Calculated properties

A (100)-oriented surface of scandium vanadium oxide (Sc₂V₂O₇) (No. 2) (O termination above O and Sc) was studied in r2SCAN+U, where its magnetization integrated within the sphere around each topmost V atom equals 0.22 Bohr magnetons.
Mn4As3 (C2/m) was studied in DFT (r2SCAN), where its calculated bandgap equals 0.00 eV.
radium lanthanum nickel oxide (RaLa₃Ni₂O₈) (No. 38) was studied in r2SCAN+U, where its total spin magnetization with SOC equals 3.00 μB per formula unit.
Within r2SCAN+rVV10, Tl₄Ge₈S₃ (No. 166) is found to have a density of 6.39 g/cm^3, a ΔE vs. competing phases of 38 meV per atom and a cohesive energy per atom of 3.60 eV atom⁻¹.
Within DFT (r2SCAN), intermetallic Sm₅Ru₂ (No. 15) is found to have an electric field gradient Vzz at Ru of 5.69 ×10²¹ V/m², an EFG asymmetry (Ru) of 0.77, an absolute value of the nuclear quadrupole coupling constant of ruthenium of 63.3 MHz and a highest pure quadrupole resonance frequency of ruthenium of 17.4 MHz.
intermetallic ZrTa₃V₈ (No. 156) was studied in DFT (r2SCAN), where its Im ε_inter at ħω = 3 eV equals 20 and its Im ε_inter at ħω = 5 eV equals 13.
Sr4Cu6AlGa (Fmm2) was studied in HISS, where its electronic density of states near the Fermi level (within about 0.4 eV) equals 0.451 states/eV per atom.
Within DFT (r2SCAN), intermetallic TiRu₄Al₃ (No. 139) is found to have a mean Bader effective charge QB of Ti of 1.49 e, a mean Bader effective charge QB of Ru of -1.86 e and a mean Bader effective charge QB of Al of 1.98 e.
ZnHf₄C₂Sb (No. 187) was studied in DFT (r2SCAN), where its barycentre of the filled part of the Sb 5s band referenced to the Fermi energy equals -10.28 eV, its antimony 5p occupation number per atom equals 3.4 and its barycentre of the filled part of the Sb 5p band referenced to the Fermi energy equals -4.01 eV.
Within hybrid DFT (HSE06), strontium zinc chloride (SrZnCl₄) (No. 88) is found to have a calculated bandgap of 6.06 eV.
Within r2SCAN+rVV10, cesium zinc tin arsenide (Cs₂Zn₃SnAs₄) (No. 21) is found to have an elastic modulus c11 of 71.5 GPa, an elastic modulus c12 of 16.8 GPa, an elastic modulus c13 of 31.9 GPa, an elastic modulus c22 of 44.5 GPa, an elastic modulus c23 of 16.7 GPa and an elastic modulus c33 of 71.5 GPa.
Within DFT (r2SCAN), Ca3Ru4Si4 (I-43m) is found to have an avg. Bader vol. (Ca) of 13.7 Å³, an avg. Bader vol. (Ru) of 22.4 Å³ and an avg. Bader vol. (Si) of 18.1 Å³.
Within DFT (r2SCAN), EuLiAsS₃ (No. 14) is found to have a DOS(EF) of 0.18 per eV per atom.
Within DFT (r2SCAN), RhGeRuO₆ (No. 102) is found to have an electric field gradient Vzz at Rh of -5.60 ×10²¹ V/m², an EFG asymmetry (Rh) of 0.43, an electric field gradient Vzz at Ge of 3.90 ×10²¹ V/m², an EFG asymmetry (Ge) of 0.04, an absolute value of the nuclear quadrupole coupling constant of germanium of 18.5 MHz and a highest pure quadrupole resonance frequency of germanium of 3.08 MHz.
Within DFT (r2SCAN), Si₅As₆O₂₅ (No. 1) is found to have a formation energy per atom of -1.93 eV atom⁻¹.
intermetallic Rh₂AgGa₂ (No. 127) was studied in DFT (r2SCAN), where its reflectance at 450 nm equals 37 %, its reflectance at 550 nm equals 52 %, its reflectance at 633 nm equals 61 % and its reflectance at 650 nm equals 62 %.
ordered Ba₀.₂₅Sr₀.₇₅InP (No. 107) was studied in SCAN+rVV10 (remark: doubtful: it includes the strain energy of another functional's geometry), where its formation energy per atom equals -0.85 eV atom⁻¹.
The (001) surface of TbZr2Ru3 (P4/mmm) was studied in RPBE, where its energy of hydrogen adsorption with the revised Perdew–Burke–Ernzerhof (RPBE) functional equals -0.76 eV, its E_ads of OH (RPBE) equals -1.47 eV and its relative adsorption energy Ead(H) − Ead(OH) at the RPBE level equals 0.71 eV.
intermetallic CaYIrAg (No. 99) was studied in DFT (r2SCAN), where its average volume per atom equals 22.1 Å³/atom.
Within r2SCAN+rVV10, strontium iridium oxide (Sr₂IrO₅) (No. 62) is found to have a formation energy per atom of -2.12 eV atom⁻¹.
Within DFT-PBEsol, ordered Cs₀.₅Rb₀.₅KS (No. 99) is found to have a lowest ω_opt(Γ) (< 0 if imaginary) of 39.67 1/cm, an average ε∞ of 3.640, a zero-frequency electronic refractive index (directional average) of 1.908 and a birefringence Δn (ne − no) of 0.052.
Within hybrid DFT (HSE06), lanthanum aluminum nitride (LaAlN₂) (No. 33) is found to have a calculated bandgap of 2.89 eV.
Within RS-DDH, BaSiH6 (Fm-3m) is found to have a calculated Eg (direct) of 5.630 eV.
Bromine replacing sulfur (Br_S) in enargite-type Cu₃PS₄ (4b lattice site, (x, y, z) = (0.24, 0.67, 0.62), growth limit where this defect forms most easily) was studied in r2SCAN with HSE06 band edges, where its formation energy (charge +1, Fermi level at VBM) equals 0.77 eV and its formation energy (charge -1, Fermi level at VBM) equals 2.77 eV.